Simulation summary

Calculations on a C_i center in Sr2GeO4 in Pna2_1, #33 with r2SCAN (remark: with the framework broken) yield a binding energy for single-C insertion of -4.60 eV.
Calculations on a C_i center in Fe15Ir in Pm-3m, #221 with r2SCAN yield a binding energy for single-C insertion of -0.64 eV, a volume occupied by a single inserted C atom of 7.4 Å^3 and a M_tot(host cell + one C atom) − M_tot(host cell) of -2.04 μ_B.